Simulation summary

- BiZrO₄ (bismuth zirconium oxide) (P1̄): r2SCAN mean voltage with Li down to 1.5 V 2.32 V, capacity for Li down to 1.5 V 294 mAh/g, change of volume with Li down to 1.5 V 58 %, share of the capacity that fully reducing Bi could supply 100 %